Computed values

With PBEsol, we obtain for Ca4Bi6O13 (space group Amm2) (pressurized to 15 GPa) a frequency of the lowest Γ-point optical mode (negative values denote imaginary frequencies) of 57.38 cm-1.
Calculations on ZnWN2(11-20) (space group R3m) with r²SCAN yield a work function φ of 4.19 eV.
With r²SCAN + spin-orbit coupling, we obtain for NbOCl3 (space group P-421m) an energy separation of the spin-split valence bands of 3 meV and a conduction band spin-splitting energy of 16 meV.
With r²SCAN, we obtain for Ti4V3 (space group P2_1/m) an average volume of titanium atoms by Bader partitioning of 14.5 Å^3 and an average volume of vanadium atoms by Bader partitioning of 18.6 Å^3.
Calculations on HfPd6Al (space group P4/mmm) with r²SCAN yield a unit-cell edge length a of 3.944 Å and a unit cell dimension c of 7.794 Å.
With HSE06, we obtain for BaCrAsO6 (space group P312) a calculated min. direct gap of 2.67 eV.
With HSE06, we obtain for CaY2Be2P4ON10 (space group P4bm) a calculated min. direct gap of 4.54 eV and a calculated electronic band gap E_g with SOC included of 4.54 eV.
With r²SCAN, we obtain for LaTaO4 (lanthanum orthotantalate) (space group C2/c) a √⟨u²⟩ per Cartesian component for La at 0 K of 0.032 Å, a √⟨u²⟩ per Cartesian component for Ta at 0 K of 0.028 Å and a √⟨u²⟩ per Cartesian component for O at 0 K of 0.057 Å.
With r²SCAN+rVV10, we obtain for C2H6N4NaO4P (space group C2/c) a V/N of 9.4 Å³ per atom.
With r²SCAN, we obtain for MnRuPdGa (space group F-43m) a real part of the dielectric function at 633 nm of 8.0 and an imaginary part of the dielectric function at 633 nm of 18.
With r²SCAN, we obtain for Hf3Ta2Si3N (space group P6_3/mcm) a net spin moment of 0.00 Bohr magnetons per atom.
Calculations on LaNdCu2O2Te2 (space group P4mm) with r²SCAN yield an average volume of lanthanum atoms by Bader partitioning of 19.9 Å^3, an average volume of neodymium atoms by Bader partitioning of 18.3 Å^3, an average volume of copper atoms by Bader partitioning of 14.7 Å^3, an average volume of oxygen atoms by Bader partitioning of 13.5 Å^3 and an average volume of tellurium atoms by Bader partitioning of 33.3 Å^3.
With r²SCAN+rVV10, we obtain for K3NpSb2Se6 (space group C2/m) a number of 3p electrons per potassium atom in filled states of 6.0, an occupied K 3p band center relative to the valence band maximum of -14.31 eV, a number of 6d electrons per neptunium atom in filled states of 1.9, a number of 5f electrons per neptunium atom in filled states of 4.2, an occupied Np 5f band center relative to the valence band maximum of -0.31 eV and a number of 5s electrons per antimony atom in filled states of 2.0.
Calculations on CsCl-type cobalt monosilicide (space group Pm-3m) (+1% strain along [001], no Poisson relaxation) with PBEsol yield a frequency of the lowest Γ-point optical mode (negative values denote imaginary frequencies) of 273.4 cm-1.
With r²SCAN, we obtain for ScZrRu (space group Ima2) a modulus of the zirconium nuclear quadrupole coupling e²Qq/h of 36.1 MHz, a highest zero-field quadrupole resonance frequency of the Zr nuclei of 9.67 MHz, a V_zz(Ru) of -16.4 ×10²¹ V/m², a quadrupole asymmetry parameter for ruthenium of 0.04, a modulus of the ruthenium nuclear quadrupole coupling e²Qq/h of 182 MHz and a highest zero-field quadrupole resonance frequency of the Ru nuclei of 54.7 MHz.
Calculations on WFe14Ge (space group Cmmm) with r²SCAN yield a number of 4p electrons per germanium atom in filled states of 3.4 and a centroid of the occupied Ge 4p PDOS (E_F = 0) of -4.69 eV.
Calculations on C3S8 (space group P-1) with r²SCAN+D3(BJ) yield an orientationally averaged effective hole mass (harmonic average) of 1.403 m0.
With HSE06, we obtain for C14H16CuN2O6 (space group P21/c) a calculated energy band gap of 4.18 eV.
Calculations on ReBe2 (space group P63/mmc) with r²SCAN yield a net spin moment of 0.00 Bohr magnetons per atom.
With r²SCAN+U, we obtain for MgMn2O(PO4)2 (space group Pnma) an electron effective mass m_n* (density of states) of 2.1 m0, an effective conduction band density of states (300 K) of 7.6e+19 cm⁻³, an energy offset of the next same-spin conduction band of 0.00 eV, a separation between the spin-up and spin-down conduction band minima of 2.26 eV, a m_h* of 2.9 m0 and a hole density-of-states effective mass of 4.7 m0.
Calculations on NaSbSe2 (space group C2/c) with DD-r²SCANH with spin-orbit coupling yield a calculated energy band gap of 0.94 eV. As measured, NaSbSe2 (Fm-3m) has a band gap of 1.3 eV (298 K, approximate).
With r²SCAN, we obtain for Zr2Co3Ni (space group R-3m) an ε_2^inter(0.5 eV) of 56, an ε_2^inter(0.75 eV) of 50, an ε_2^inter(1 eV) of 52, an ε_2^inter(1.25 eV) of 47, an ε_2^inter(1.5 eV) of 40 and an ε_2^inter(2 eV) of 27.
With r²SCAN+rVV10, we obtain for ErNiSb(100) [F-43m] deposited on BaS(100) [Fm-3m] a work of separation of 1.37 J/m^2, a shortest nearest-neighbour distance across the interface of 2.52 Å and a dipole-induced potential shift at the interface of 1.94 eV.
Calculations on Sc2AlN3 (space group I4/mmm) (-1% biaxial strain in the (001) plane) with PBE0 yield a calculated energy band gap of 2.03 eV.